Calculated properties

orthorhombic Cs2TiP2 [Ibam, orthorhombic] / r²SCAN+rVV10 shifted to the HSE06 gap / computed blueshift of the absorption onset from the bandgap 0.00 eV / direct optical absorption onset E_onset at 10 μm⁻¹ 1.28 eV / 589 nm absorption coefficient due to k-conserving transitions 8.9 per μm / ideal solar cell efficiency for a 0.5 μm thick absorber with direct absorption only 31.2 %